DFT results

1. MoSBr in F-43m: DFT (r2SCAN) (remark: signs depend on the cell's orientation) ionic contribution to the clamped EO tensor element r41 -0.69 pm/V
2. bismuthinite (Bi₂S₃), N at the S position (N_S), Wyckoff 4c, x = 0.21, y = 0.25, z = 0.31, in the chemical potential limit that most favors the defect: r2SCAN+rVV10 with HSE06 band edges defect formation energy ΔH_D,q (q = +3, E_F = E_V) 0.70 eV, defect formation energy ΔH_D,q (q = +2, E_F = E_V) 1.45 eV, defect formation energy ΔH_D,q (q = +1, E_F = E_V) 2.22 eV, defect formation energy ΔH_D,q (q = 0, E_F = E_V) 3.39 eV, defect formation energy ΔH_D,q (q = -1, E_F = E_V) 3.89 eV
3. orthorhombic Fr₂KU₂Si₄O₁₄ in Cmmm: r2SCAN+U shortest Si–O distance 1.61 angstrom, shortest U–O distance 2.13 angstrom, shortest K–O distance 2.89 angstrom, shortest Fr–O distance 3.30 angstrom
4. glassy Ge–Se–S (10 at.% Ge, 76 at.% Se and 14 at.% S): r2SCAN+rVV10 (remark: a learned potential made the glass) density 3.941 g/cm³, elastic modulus 12.443 GPa, mean coordination number ⟨r⟩ 2.207, average bond length d_avg 2.332 angstrom, E_form 0.000 eV per atom